Simulation summary

Crystal & Space group & Method & Remark & Result \\
\hline
ZnSc2CrO6 & P1 & r2SCAN+U & - & magnetic moment 2.0 μB/formula unit \\
Co$_{2}$Fe & R3m & vdW-DF2 & another spin order may be lower & net moment per formula unit 5.60 μB \\